Calculated properties

formula  symmetry  functional  wire-grid polarizer extinction ratio at 365 nm [dB]  transmission of the wire grid at 365 nm [%]
Rb$_{2}$Cr$_{3}$Te$_{6}$  C2/m  Meep, on r2SCAN  17.3  70